Simulation summary

Calculations on hexagonal SrCo6O11 (P63/mmc) (at 300 kelvin) with r2SCAN+U yield a lattice thermal conductivity of 13 W m-1 K-1, a lattice thermal conductivity κ_pure of isotopically pure material of 13 W m-1 K-1, a κ_lat (grain size 100 nm) of 7.8 W m-1 K-1, a lattice component of thermal diffusivity of 4.2 mm²/s, a volumetric heat capacity at constant volume of 3.04 MJ/(m³ K) and a heat-capacity-weighted relative anharmonic linewidth (% of phonon frequency) of 0.94.
Calculations on TiNb2C3 (P-3m1) with PBEsol with the coupling to phonons yield an electronic heat capacity coefficient γ_el of 7.39 mJ/(mol K²).
Calculations on Fr2SbCl5 (I4mm) with r2SCAN+rVV10 yield a m_n* parallel to the (001) plane of 1.2 m_e and an electron effective mass along [001] of 1.4 m_e.
With r2SCAN+rVV10, we obtain for monoclinic Rb2PaPuSe4 (P2/m) a Fermi-level DOS including spin-orbit effects of 0.64 per eV per atom.
With r2SCAN meta-GGA, we obtain for tetragonal Ba2ZnIn3Sn4 (P-4m2) a V_zz at the Zn nucleus of -0.15 ×10²¹ V/m², a Zn-site field-gradient asymmetry parameter of 0.00, a magnitude of C_Q(Zn) of 0.448 MHz and a max. NQR freq. (Zn) of 0.134 MHz.
Calculations on monoclinic ScBiO3 (Cc) (biaxial ε_∥ = -1.5%, (001) plane) with PET-OMAD-S (machine-learned potential) yield a softest optical mode frequency at q = 0 (negative if unstable) of 20.08 1/cm.
With r2SCAN meta-GGA, we obtain for orthorhombic Ta3Nb4Pd (Pmmm) an elastic tensor component C11 of 268 GPa, an elastic tensor component C12 of 151 GPa, an elastic tensor component C13 of 163 GPa, an elastic tensor component C22 of 257 GPa, an elastic tensor component C23 of 152 GPa and an elastic tensor component C33 of 281 GPa.
Calculations on hexagonal HfZrAs2 (P-6m2) with r2SCAN meta-GGA yield a calculated bandgap of 0.00 eV.
Calculations on Li2TaNbO4 (P-6m2) with r2SCAN meta-GGA yield a per-axis rms displacement of Li atoms from equilibrium at 298 K of 0.112 Å, a per-axis rms displacement of Ta atoms from equilibrium at 298 K of 0.043 Å, a per-axis rms displacement of Nb atoms from equilibrium at 298 K of 0.045 Å and a per-axis rms displacement of O atoms from equilibrium at 298 K of 0.062 Å.
With r2SCAN meta-GGA, we obtain for trigonal LiBaPd2Ge2 (P-3m1) an unscreened plasma frequency of 4.54 eV, a root mean square (RMS) electron velocity on the Fermi surface of 6.05 ×10⁵ m/s, a ρ_0λ product of 16.9 ×10⁻¹⁶ Ω m², a plasma frequency along the direction where it is lowest of 2.82 eV, a maximum plasma frequency of 5.19 eV and an electrical resistivity times electron mean free path (ρ·λ) for transport along the best axis of 13.8 ×10⁻¹⁶ Ω m².
With HSE06 hybrid DFT, we obtain for Ca2ZnBi2 (Cmc21) a calculated smallest valence-to-conduction band separation at the same k-point of 0.43 eV and a calculated energy gap including spin-orbit interaction of 0.00 eV.
With r2SCAN meta-GGA, we obtain for hexagonal Hf5Sn4 (P63/mcm) a Hf 5d orbital occupancy per atom of 3.2, a centroid of the occupied Hf 5d PDOS (E_F = 0) of -1.97 eV, a Sn 5s orbital occupancy per atom of 1.3, a centroid of the occupied Sn 5s PDOS (E_F = 0) of -8.01 eV, a Sn 5p orbital occupancy per atom of 2.9 and a centroid of the occupied Sn 5p PDOS (E_F = 0) of -3.04 eV.
With r2SCAN+U, we obtain for KPuTiO6 (P-31c) a magnitude of C_Q(Ti) of 4.00 MHz, a max. NQR freq. (Ti) of 0.858 MHz, a V_zz at the O nucleus of 4.43 ×10²¹ V/m², an O-site field-gradient asymmetry parameter of 0.46, a magnitude of C_Q(O) of 2.74 MHz and a max. NQR freq. (O) of 0.792 MHz.
With r2SCAN meta-GGA, we obtain for orthorhombic ZrAl2 (Cmmm) a shear modulus G of 84 GPa and a Young's modulus of 200 GPa.
With HSE06 hybrid DFT, we obtain for a substitutional N impurity at the O site (N_O) in O1-NiO2 (P-3m1) a charge-state transition level (0/-1) referenced to the VBM of 1.58 eV and a charge-state transition level (0/-1) under the CBM of 0.90 eV.
Calculations on Rb2MgCdAs2 (P-4m2) with r2SCAN+rVV10 yield an incompressibility of 29 GPa.
With r2SCAN meta-GGA, we obtain for monoclinic Cu2Zn6Al (C2/m) a mean net atomic charge of Cu from Bader analysis of -0.47 e, a mean net atomic charge of Zn from Bader analysis of -0.02 e and a mean net atomic charge of Al from Bader analysis of 1.04 e.
With r2SCAN meta-GGA, we obtain for monoclinic Am(CN2)Cl (P21/m) an effective valence band density of states (300 K) of 8.3e+19 cm^-3, an energy separation to the next valence band of the same spin of 0.13 eV and an energy distance to the opposite-spin VBM of 1.08 eV.
Calculations on monoclinic Li6Tl3In (P21/m) with r2SCAN meta-GGA yield a L* (CIELAB colour) of 93, an a* value of -1, a color parameter b* of -1 and a chroma (C*_ab) of 1.
Calculations on orthorhombic BaSrP2O7 (Pnma) with r2SCAN meta-GGA yield an incompressibility of 62 GPa.
Calculations on mullite-type Bi2Fe2Ga2O9 with r2SCAN+U shifted to the HSE06 gap yield an optical absorption edge at 1 μm⁻¹ (direct transitions only) of 3.78 eV, a calculated absorption threshold measured from the band-gap energy of 0.62 eV, an optical absorption edge at 10 μm⁻¹ (direct transitions only) of 4.15 eV, an optical absorption coefficient for vertical transitions at a wavelength of 589 nm of 0.00 per μm and a theoretical maximum power conversion efficiency of a 0.5 μm thick solar cell from direct absorption of 0.5 %.
With r2SCAN meta-GGA, we obtain for a (101) slab of orthorhombic SmPtSn (Pnma) (outermost layer Sm2Pt, subsurface Sn) an E_surf of 1.09 J m⁻².
Calculations on rhombohedral Mo2SSeTe2 (R3m) (biaxial ε_∥ = +2.4%, (0001) plane) with rVV10 yield a softest optical mode frequency at q = 0 (negative if unstable) of 26.21 1/cm.
Calculations on rhombohedral NiTiO3 (R32) (biaxial ε_∥ = -4.5%, (0001) plane) with HSE06 hybrid DFT (remark: not the ground state) yield a calculated bandgap of 2.75 eV.
Calculations on LiV2S4 (P-3m1) (no spin) with r2SCAN meta-GGA yield an E_form of -1.12 eV per atom.
With DFT (PBEsol), we obtain for a (100) slab of tetragonal NpAu2Si2 (I4/mmm) (8.3 Å thick film) a mean nearest-neighbor separation of 2.536 Å, a z_max − z_min of the slab's atomic positions of 6.392 Å and a smallest interatomic separation of 2.301 Å.
With r2SCAN+rVV10 with HSE06 band edges, we obtain for a substitutional P impurity at the S site (P_S) in orpiment (As2S3) (on the 4e position, fractional coordinates 0.17, 0.1, 0.15) a charge-state transition level (+1/0) referenced to the VBM of 0.52 eV, a charge-state transition level (+1/0) under the CBM of 2.21 eV, a charge-state transition level (0/-1) referenced to the VBM of 1.25 eV and a charge-state transition level (0/-1) under the CBM of 1.47 eV.
With r2SCAN meta-GGA, we obtain for GdNpO4 (P4/mmm) an effective valence band density of states (300 K) of 2.3e+20 cm^-3, an energy separation to the next valence band of the same spin of 0.00 eV and an energy distance to the opposite-spin VBM of 1.16 eV.
Calculations on NiSiP2 (P-4m2) with revTPSS yield an E_form of -0.20 eV per atom.
Calculations on Al2Si2O7 (P-1) with r2SCAN meta-GGA yield a density of 3.22 g/cm³, an energy relative to the most stable decomposition products of 36 meV per atom and a cohesive energy of 6.43 eV per atom. Experimentally, Al2Si2O7 (metakaolinite) has a density of 2.6 g/cm³ (298 K).
With r2SCAN meta-GGA, we obtain for tetragonal YMg2Pd5 (I4/mmm) an EPC constant λ of 0.15, a percentage of the electron-phonon coupling constant λ from the three lowest branches of 27 %, a T_c of 0.00 K, a superconducting Tc from anisotropic theory of 0.00 K, a γ (with electron-phonon mass enhancement) of 6.1 mJ/(K² mol of formula units) and a N_↑(E_F) + N_↓(E_F) of 0.28 per eV per atom.
With r2SCAN+rVV10, we obtain for orthorhombic Cs5Sb2I2 (Cmce) a cell volume per atom of 51.1 A^3/atom.